Computed values

formula, symmetry, case, experimental value, functional, result
skutterudite CoAs3, Im-3, -, "band gap 0.25 eV (thermal gap, approximate)", PBE+U, calculated band gap Eg 0.00 eV
cubic PtInSn, F4̄3m, -, -, r²SCAN, E_f -0.56 eV atom⁻¹
monoclinic SrCu₂F₆, C2/m, -, -, r²SCAN, E_f -2.60 eV atom⁻¹
chalcopyrite silver indium ditelluride, -, uniaxial strain ε = +2.25% along [110], -, GGA-PBEsol, lowest ω_opt(Γ) (< 0 if imaginary) 30.47 1/cm